First-principles data

[r2SCAN and HSE06] BaNdCuO₂(BO₃) (P4bm, No. 100): ε_inf = 4.03, ε_ionic = 11.1, RI = 2.01, birefringence = 0.139, normal-incidence reflectance below the band gap = 0.112, electronic polarizability = 13.7 Å³ per formula unit
[r2SCAN meta-GGA] Ba₂Ru₂P₂N (C2/m, No. 12): N(EF) = 0.41 per eV per atom
[PBEsol+D3(BJ)] KCaSb (P4/nmm, No. 129): volume = 36 Å³/atom
[r2SCAN meta-GGA] tetragonal sodium tetrathiophosphate (001), top layer 2 S, then Na: surface formation energy = 0.3 J m-2
[r2SCAN meta-GGA] SrMg₂Ag₄, slab model of the (100) surface, ~11 Å thick, indexed on the ordered crystal's axes, outermost Ag replaced by Zn: density of states N(E) averaged over approximately EF ± 0.2 eV = 0.370 states/eV per atom
[HSE06, corrected for spin-orbit coupling] NaIn(TeO3)2 (Pbca): calculated smallest direct gap = 4.35 eV
[r2SCAN meta-GGA] DyAsO4 (I41/amd): As–O nearest-neighbor distance = 1.69 Å, Dy–O nearest-neighbor distance = 2.30 Å
[r2SCAN+rVV10+SOC] Pb2SnSi3C6 (P1): formation energy = 0.8 eV/atom
[r2SCAN meta-GGA] NaEuTl₂ (Fm3̄m, No. 225): plasma frequency ωp = 4.19 eV, vF,rms = 5.95 ×10⁵ m/s, resistivity–mean free path product (ρλ) = 17.8 ×10⁻¹⁶ Ω m²
[r2SCAN meta-GGA] MgAgGa (I4mm, No. 107): Vzz(Mg) = -0.79 ×10²¹ V/m², asymmetry parameter η of the Mg EFG tensor = 0.00, Mg NQCC (absolute value) = 3.81 MHz, highest ν_NQR(Mg) = 1.14 MHz, Vzz(Ag) = -4.05 ×10²¹ V/m², asymmetry parameter η of the Ag EFG tensor = 0.00
[r2SCAN meta-GGA] film of ErSi on SiGe(001): interface energy E_int = 0.94 J m-2
[r2SCAN meta-GGA] TmCd₂SbO₆ (R3, No. 146): Vzz(Sb) = 0.23 ×10²¹ V/m², asymmetry parameter η of the Sb EFG tensor = 0.00, Sb NQCC (absolute value) = 2.96 MHz, highest ν_NQR(Sb) = 0.889 MHz
[r2SCAN meta-GGA] gadolinium copper oxide (311) (Cmce, No. 64), top layer half a layer of O, then 2 O and Gd₂O: surface formation energy = 1.1 J m-2
[r2SCAN meta-GGA] Ta₂AlC MAX phase (P6₃/mmc, No. 194), Ta 4f core-level photoemission, reference: tantalum, in space group 229: core-level binding energy referenced to the Fermi level = 22.92 eV, ΔBE = 1.32 eV, initial-state shift = 1.19 eV, final-state contribution to the core-level shift = 0.12 eV
[HSE06 hybrid DFT] Li₄(OH)₃Cl (P2₁/m, No. 11): calculated VBM–CBM gap = 6.6 eV
[r2SCAN meta-GGA] Na₅OsO₆ (C2/m, No. 12): me* (11° from [101̄]) = 2.3 mₑ, me* (12° from [101]) = 5.5 mₑ, me* along b = 9.4 mₑ